First-principles data

GGA-PBEsol predicts that Ba2Cu3O5 (Cmmm) has a volume of the conventional unit cell (Z = 2) of 292.3 Å³ and a volume per atom of 14.62 Å³.

r²SCAN predicts that NbPt8Ga2 (C2/m) has a volume of the conventional unit cell of 337.3 Å³ and a number of formula units Z of 2.